Computed values

## rhombohedral Zn4Sn2SiGeO12 (space group R3)
MACE-MPA-0 (machine-learned potential) results
conventional cell volume (hexagonal axes, 60 atoms): 630.3 Å³

## FeTi4(PO4)6 (space group C2)
r2SCAN+U results
unit-cell volume (Z = 4): 1781 Å³

## monoclinic MgCd5Se3Te3 (space group Pm)
PBEsol results
volume of the conventional unit cell: 367.0 Å³
number of atoms in the cell: 12

## tetragonal Cd5OTe4 (space group I-4m2)
PBEsol results
volume of the conventional unit cell: 587.1 Å³
number of formula units Z: 2

## ZnTe (zinc telluride)
PET-MAD-S 1.6 (machine-learned potential) results
cell volume: 228.2 Å³
number of atoms in the cell: 8
volume per atom: 28.52 Å³

## tetragonal TaB (tantalum monoboride) (space group I41/amd)
r2SCAN results
cell volume: 179.7 Å³
number of atoms in the cell: 16

## trigonal NbS2 (niobium(IV) sulfide) (space group P-3m1)
PBE+D3(BJ) results
cell volume V: 54.51 Å³
number of formula units Z: 1

## cubic Na6O(PO4)(OH) (space group P213)
r2SCAN results
unit cell volume (56 atoms): 781.2 Å³
volume per atom: 13.95 Å³

## trigonal SnSi3 (space group P3m1)
PBE results
volume of the conventional unit cell: 191.6 Å³
number of formula units Z: 2

## tetragonal Ca2IrO4 (space group I4/mmm)
MACE-MPA-0 (machine-learned potential) results
unit cell volume: 182.9 Å³
number of formula units Z: 2
volume per atom: 13.07 Å³

## cubic Cu2Se (dicopper selenide) (space group Pn-3m)
PBE+U results
unit cell volume: 145.4 Å³
number of formula units Z: 2
volume per atom: 24.23 Å³

## Cu2MnSiS3Te (space group Cm)
LDA results
remark: not the ground state
cell volume V (Z = 2): 305.9 Å³
volume per atom: 19.12 Å³

## tetragonal Na2Mg2PBi (space group P4mm)
PBEsol results
cell volume: 148.3 Å³
number of formula units Z: 1

## ScGe2TaO8 (space group I-4m2)
PBEsol results
conventional cell volume (Z = 2): 267.9 Å³

## monoclinic CsMo2Cl7 (space group P21/m)
r2SCAN results
volume of the unit cell: 572.2 Å³
number of atoms in the cell: 20

## tetragonal Pt4SeS3 (space group I-42m)
HSE06 results
volume of the unit cell: 309.7 Å³
number of formula units Z: 2
volume per atom: 19.36 Å³

## rhombohedral Sr2GeC3H2 (space group R-3m)
r2SCAN results
conventional cell volume (hexagonal axes, Z = 6): 783.8 Å³
volume per atom: 16.33 Å³

## hexagonal Zr3AsP2 (space group P63/mmc)
r2SCAN results
volume of the unit cell (12 atoms): 230.0 Å³

## orthorhombic TaMo4 (space group Fmmm)
PET-OMat-S (machine-learned potential) results
cell volume V (Z = 4): 324.6 Å³

## body-centered cubic elemental tantalum
GAM results
volume of the conventional unit cell (2 atoms): 36.71 Å³

## rhombohedral BaCaIn2I6 (space group R3)
r2SCAN+rVV10 results
cell volume (hexagonal axes): 1382 Å³
number of atoms in the cell: 30
volume per atom: 46.05 Å³

## tetragonal NaTlCu2F8 (space group I422)
r2SCAN results
cell volume V: 290.2 Å³
number of atoms in the cell: 24

## rhombohedral Sr11Eu3Sn3As12 (space group R3)
PBE+U results
conventional cell volume (hexagonal axes): 2620 Å³
number of formula units Z: 3

## tetragonal Y2Hf3ScRh6 (space group I4mm)
PBEsol results
unit cell volume (Z = 2): 425.9 Å³

## cubic Ba2ZrPdO6 (space group Fm-3m)
PBEsol results
cell volume V: 540.8 Å³
number of atoms in the cell: 40
volume per atom: 13.52 Å³

## monoclinic Mo6C5 (space group C2/m)
PBEsol results
unit cell volume (Z = 2): 242.9 Å³

## TaO2F (space group P4/mmm)
PBEsol results
volume of the conventional unit cell (4 atoms): 60.61 Å³

## KCuTe (space group P-6m2)
r2SCAN results
unit-cell volume (3 atoms): 86.44 Å³

## zinc-blende magnesium telluride
PET-MAD-S 1.6+D3(BJ) (machine-learned potential) results
unit cell volume (8 atoms): 264.6 Å³

## Ga2Al3BAs6 (space group Cm)
PBEsol results
volume of the unit cell (Z = 2): 511.7 Å³
volume per atom: 21.32 Å³

## tetragonal LaRu2B2 (space group I4/mmm)
PET-OMAD-S (machine-learned potential) results
unit cell volume: 153.7 Å³
number of atoms in the cell: 10
volume per atom: 15.37 Å³

## hexagonal Ti5Ga (space group P-6m2)
PBE results
volume of the conventional unit cell: 101.4 Å³
number of formula units Z: 1